orthorhombic Sr5Sn2As6 (Pbam, orthorhombic) was studied in r2SCAN+rVV10, where its entropy of lattice vibrations at 50 K equals 69 J/(mol K), its entropy of lattice vibrations at 100 K equals 203 J/(mol K), its entropy of lattice vibrations at 200 K equals 395 J/(mol K), its entropy of lattice vibrations at 298 K equals 519 J/(mol K), its entropy of lattice vibrations at 600 K equals 741 J/(mol K) and its entropy of lattice vibrations at 1000 K equals 906 J/(mol K).
Within a learned potential, harmonic, on a structure that the potential relaxed and DFT didn't, NaMgBO3 (C2/c) is found to have a MLIP ratio of the top to the bottom of the first phonon gap (1 if gapless) of 1.12, a zero-point energy from a machine-learned potential of 90.1 meV/atom and a vibrational entropy at 298 K from a machine-learning potential of 98.4 J/(mol K).
Within r2SCAN+rVV10, harmonic, rutile germanium dioxide (GeO2) is found to have an upper bound over lower bound of the lowest forbidden phonon frequency range (DFT-r2SCAN, 1 if there is none) of 1.05, a zero-point energy (ZPE) calculated with r2SCAN of 85.3 meV/atom and a S_vib(298 K, r2SCAN) of 39.9 J/(mol K). When it is measured, the standard entropy is 40 J/(mol K) (tetragonal, 298 K).
monoclinic YCu2ScTe4 (P2/m, monoclinic) was studied in r2SCAN, harmonic, at constant volume, where its constant-volume heat capacity at 298 K (r2SCAN, harmonic approximation) equals 193.6 J/(mol K).
Within r2SCAN, Li2BeSiO4 (C2221) is found to have a CV,m at 50 K of 5.6 J/(mol K), a CV,m at 100 K of 29.6 J/(mol K), a CV,m at 200 K of 84.0 J/(mol K), a CV,m at 298 K of 122.4 J/(mol K), a CV,m at 600 K of 172.0 J/(mol K) and a CV,m at 1000 K of 188.8 J/(mol K).
trigonal ZnPtIrO6 (P-31c, trigonal) was studied in r2SCAN, where its entropy of lattice vibrations at 50 K equals 12.6 J/(mol K), its entropy of lattice vibrations at 100 K equals 45.0 J/(mol K), its entropy of lattice vibrations at 200 K equals 111.6 J/(mol K), its entropy of lattice vibrations at 298 K equals 171.0 J/(mol K), its entropy of lattice vibrations at 600 K equals 304.2 J/(mol K) and its entropy of lattice vibrations at 1000 K equals 412.2 J/(mol K).
Within r2SCAN, amorphous Co58B33Mn9 (remark: a learned potential made the glass) is found to have a lattice vibrational entropy at 300 K of 2.60 k_B per atom and a ZPVE of 57.7 meV/atom.
monoclinic Ca2Ag2In3 (C2/m, monoclinic) was studied in r2SCAN, where its E_hull equals 62 meV/atom, its atomisation energy per atom equals 2.83 eV atom⁻¹, its DOS at EF equals 0.41 per eV per atom, its unenhanced Sommerfeld coefficient γ equals 6.79 mJ/(mol K²) and its ρ_calc equals 6.17 g/cm^3.
rhombohedral Mg2Ir3Sn2 (R-3m, rhombohedral) was studied in r2SCAN, where its E_hull equals 47 meV/atom, its atomisation energy per atom equals 4.83 eV atom⁻¹, its DOS at EF equals 0.49 per eV per atom, its unenhanced Sommerfeld coefficient γ equals 8.12 mJ/(mol K²), its ρ_calc equals 11.56 g/cm^3 and its ΔHf (incl. SOC) equals -0.332 eV atom⁻¹.
rhombohedral Ca2Pt3Ge (R-3m, rhombohedral) was studied in r2SCAN, where its E_hull equals 5 meV/atom, its atomisation energy per atom equals 5.18 eV atom⁻¹, its DOS at EF equals 0.45 per eV per atom, its unenhanced Sommerfeld coefficient γ equals 6.36 mJ/(mol K²), its ρ_calc equals 11.06 g/cm^3 and its ΔHf (incl. SOC) equals -0.975 eV atom⁻¹.
Within r2SCAN+rVV10, trigonal BaEuAu2As2 (P-3m1, trigonal) is found to have an E_hull of 0.0 meV/atom, an atomisation energy per atom of 4.13 eV atom⁻¹, a DOS at EF of 0.09 per eV per atom, an unenhanced Sommerfeld coefficient γ of 1.32 mJ/(mol K²), a ρ_calc of 9.22 g/cm^3 and a ΔHf (incl. SOC) of -1.076 eV atom⁻¹.
Within r2SCAN+DMFT at 600 K with a fixed double counting, hexagonal FeAl6Si2 (P-62m, hexagonal) is found to have a magnetic-ion PDOS normalized to the total DOS at the poorer DMFT gap edge (0 when the gap is absent or determined by a wide band) of 0.00 % and an electronic heat capacity coefficient by DMFT of 7.38 mJ/(mol K²).